{"compound": "M-type GdTaO4", "space_group": "C2/c", "system": "(110) surface, 9.6 Å film", "method": "HSEsol", "theoretical band gap [eV]": 5.26}
{"compound": "Ta3Mo", "system": "film, in (100) orientation,, about 9 Å thick ({110} on the underlying cubic axes), with V for the outermost Mo", "method": "r2SCAN", "theoretical band gap [eV]": 0.00}
{"compound": "TmCd2SbO6", "space_group": "R3", "method": "HSE06", "remark": "4f levels left out", "theoretical band gap [eV]": 3.47}
{"compound": "CaMg2PAs", "space_group": "Cm", "method": "SCAN", "theoretical band gap [eV]": 1.73}